First-principles data

[PBEsol] monoclinic Cd₂Cs₂Po₂S (space group C2/m): bulk modulus K = 16 GPa
[r²SCAN] tetragonal Cu₂InLa₂ (space group P4/mbm): plasma frequency along the a axis = 3.0 eV, Drude plasma energy ħω_p in the c direction = 4.0 eV
[PET-MAD-S 1.6 (machine-learned potential)] BaSrAg2Au2Sn2Se8 (space group P2), +2% biaxial strain in the (001) plane, other dimensions held: energy relative to the unstrained structure = 5.493 meV/atom, direction-averaged in-plane stress σip (positive for tension) = 1.503 GPa
[HSE06] MgGeZnSe3 (space group P3m1), at 1 GPa: change in cell volume = -1.391 %